First-principles data

At the r²SCAN+rVV10 level, chromium heminitride (Cr2N) (space group P-31m) shows a conventional cell volume (9 atoms) of 91.44 Å³. According to HSE06, Na6BaCa3Nb2P8 (space group P-3m1) has a conventional cell volume of 491.8 Å³ and a number of formula units Z of 1.